First-principles data

formula & space group & system & functional & volume [Å³/atom] \\
\hline
In$_{3}$N$_{7}$Sc$_{4}$ & I4/mmm, No. 139 & (001) biaxial strain, ε = -1% & r²SCAN & 11.9 \\